Sc7AlN8 (R-3m)
functional: PBE
unit cell volume (hexagonal axes): 535.2 Å³
number of formula units Z: 3